DFT results

Mg2ZrSnO6 (R3)
functional: r2SCAN
minimum tin–oxygen bond distance d_min: 2.03 Å
minimum magnesium–oxygen bond distance d_min: 2.04 Å
minimum zirconium–oxygen bond distance d_min: 2.04 Å

Sr3Y2BiCu3FeO12 (Amm2, #38)
functional: r²SCAN+U
minimum iron–oxygen bond distance d_min: 1.89 Å
minimum copper–oxygen bond distance d_min: 1.92 Å
minimum bismuth–oxygen bond distance d_min: 2.09 Å
minimum yttrium–oxygen bond distance d_min: 2.32 Å
minimum strontium–oxygen bond distance d_min: 2.41 Å

AgBi2SnSe5 (Cmc21, #36)
functional: r²SCAN+rVV10
minimum silver–selenium bond distance d_min: 2.56 Å
minimum tin–selenium bond distance d_min: 2.68 Å
minimum bismuth–selenium bond distance d_min: 2.77 Å

Sc2Pt7Al12 (P-6, #174)
functional: r2SCAN
minimum platinum–aluminum bond distance d_min: 2.51 Å
minimum scandium–platinum bond distance d_min: 2.99 Å

Ba2CaCuMn2F14 (C2/c, #15)
functional: r²SCAN+U
minimum manganese–fluorine bond distance d_min: 1.83 Å
minimum copper–fluorine bond distance d_min: 1.89 Å
minimum calcium–fluorine bond distance d_min: 2.27 Å
minimum barium–fluorine bond distance d_min: 2.68 Å

Y2Pt8As (Amm2, #38)
functional: r2SCAN
minimum platinum–arsenic bond distance d_min: 2.27 Å
nearest-neighbour spacing d(Pt–Pt): 2.64 Å
minimum yttrium–platinum bond distance d_min: 2.94 Å

La2CoAuC (P4/mmm)
functional: r2SCAN
minimum cobalt–carbon bond distance d_min: 1.83 Å
minimum lanthanum–carbon bond distance d_min: 2.69 Å
minimum lanthanum–gold bond distance d_min: 3.25 Å

KLa5Te8 (I-4)
functional: r²SCAN+rVV10
minimum lanthanum–tellurium bond distance d_min: 3.23 Å
minimum potassium–tellurium bond distance d_min: 3.36 Å

YPd6As4 (P-6m2, #187)
functional: r2SCAN
minimum palladium–arsenic bond distance d_min: 2.44 Å
minimum yttrium–arsenic bond distance d_min: 3.09 Å

PbBiO(PO4) (P-1, #2)
functional: r2SCAN
minimum phosphorus–oxygen bond distance d_min: 1.54 Å
minimum bismuth–oxygen bond distance d_min: 2.11 Å
minimum lead–oxygen bond distance d_min: 2.44 Å

La6Ru2Rh (C2/m, #12)
functional: r2SCAN
minimum lanthanum–ruthenium bond distance d_min: 2.74 Å
minimum lanthanum–rhodium bond distance d_min: 2.88 Å

K4LaNp3O12 (Im-3m, #229)
functional: r2SCAN
minimum neptunium–oxygen bond distance d_min: 1.97 Å
minimum lanthanum–oxygen bond distance d_min: 2.36 Å
minimum potassium–oxygen bond distance d_min: 3.06 Å

Ca3(AsO4)2 (C2/m, #12)
functional: r2SCAN
minimum arsenic–oxygen bond distance d_min: 1.69 Å
minimum calcium–oxygen bond distance d_min: 2.32 Å

LiLa2CrO6 (P-1)
functional: r²SCAN+U
minimum chromium–oxygen bond distance d_min: 1.66 Å
minimum lithium–oxygen bond distance d_min: 1.97 Å
minimum lanthanum–oxygen bond distance d_min: 2.34 Å

Y2Co3Ge (P63/mmc, #194)
functional: r2SCAN
nearest-neighbour spacing d(Co–Co): 2.45 Å
minimum cobalt–germanium bond distance d_min: 2.65 Å
minimum yttrium–cobalt bond distance d_min: 3.01 Å

KBaGaF6 (P312, #149)
functional: r2SCAN
minimum gallium–fluorine bond distance d_min: 1.91 Å
minimum potassium–fluorine bond distance d_min: 2.54 Å
minimum barium–fluorine bond distance d_min: 2.63 Å

La2RhAuC (P4/mmm, #123)
functional: r2SCAN
minimum rhodium–carbon bond distance d_min: 1.93 Å
minimum lanthanum–carbon bond distance d_min: 2.68 Å
minimum lanthanum–gold bond distance d_min: 3.30 Å

Ba4LuPt3O12 (C2/m, #12)
functional: r2SCAN
minimum platinum–oxygen bond distance d_min: 1.97 Å
minimum lutetium–oxygen bond distance d_min: 2.16 Å
minimum barium–oxygen bond distance d_min: 2.73 Å

Nd3MnGaS7 (P63, #173)
functional: r2SCAN
minimum gallium–sulfur bond distance d_min: 2.24 Å
minimum manganese–sulfur bond distance d_min: 2.53 Å
minimum neodymium–sulfur bond distance d_min: 2.84 Å

Mn6OF11 (Amm2, #38)
functional: r²SCAN+U
minimum manganese–oxygen bond distance d_min: 1.97 Å
minimum manganese–fluorine bond distance d_min: 2.07 Å

Mg2Ag5Au (Pbam)
functional: r2SCAN
minimum magnesium–gold bond distance d_min: 2.83 Å
nearest-neighbour spacing d(Ag–Ag): 2.88 Å

CaCuW2O8 (P-1)
functional: r²SCAN+U
minimum tungsten–oxygen bond distance d_min: 1.75 Å
minimum copper–oxygen bond distance d_min: 1.89 Å
minimum calcium–oxygen bond distance d_min: 2.28 Å

Ca2Au4Ga3Ge (P-4m2, #115)
functional: r2SCAN
minimum gold–gallium bond distance d_min: 2.50 Å
minimum gold–germanium bond distance d_min: 2.62 Å
minimum calcium–gold bond distance d_min: 3.33 Å

RbTl2HoBr6 (R3, #146)
functional: r²SCAN+rVV10
minimum holmium–bromine bond distance d_min: 2.77 Å
minimum thallium–bromine bond distance d_min: 3.25 Å
minimum rubidium–bromine bond distance d_min: 3.27 Å

Ca2In4Bi3 (C2/m, #12)
functional: r²SCAN+rVV10
nearest-neighbour spacing d(In–In): 3.03 Å
minimum indium–bismuth bond distance d_min: 3.22 Å
minimum calcium–bismuth bond distance d_min: 3.23 Å

Ca2P2Se6 (P21/c, #14)
functional: r2SCAN
minimum phosphorus–selenium bond distance d_min: 2.19 Å
minimum calcium–selenium bond distance d_min: 3.01 Å

Pr5Ru3Al2 (I213, #199)
functional: r2SCAN
minimum ruthenium–aluminum bond distance d_min: 2.62 Å
minimum praseodymium–ruthenium bond distance d_min: 2.81 Å

C8H12N2NiO4S2 (P21, #4)
functional: r²SCAN+rVV10
minimum nitrogen–hydrogen bond distance d_min: 1.02 Å
minimum hydrogen–carbon bond distance d_min: 1.09 Å
minimum carbon–oxygen bond distance d_min: 1.25 Å
minimum carbon–sulfur bond distance d_min: 1.81 Å
minimum nickel–oxygen bond distance d_min: 2.04 Å

Hg3Ni3PdO8 (C2/m, #12)
functional: r²SCAN+U
minimum palladium–oxygen bond distance d_min: 2.01 Å
minimum mercury–oxygen bond distance d_min: 2.03 Å
minimum nickel–oxygen bond distance d_min: 2.06 Å

CsCeCoSe3 (Cmcm, #63)
functional: r²SCAN+rVV10
minimum cobalt–selenium bond distance d_min: 2.41 Å
minimum cerium–selenium bond distance d_min: 2.89 Å
minimum cesium–selenium bond distance d_min: 3.58 Å

C11H14N4O9 (P21, #4)
functional: r²SCAN+rVV10
minimum hydrogen–oxygen bond distance d_min: 1.01 Å
minimum hydrogen–nitrogen bond distance d_min: 1.03 Å
minimum carbon–hydrogen bond distance d_min: 1.08 Å
minimum carbon–oxygen bond distance d_min: 1.22 Å
minimum oxygen–nitrogen bond distance d_min: 1.23 Å
nearest-neighbour spacing d(C–C): 1.37 Å

SrAg6F8 (R-3, #148)
functional: r2SCAN
minimum silver–fluorine bond distance d_min: 2.25 Å
minimum strontium–fluorine bond distance d_min: 2.50 Å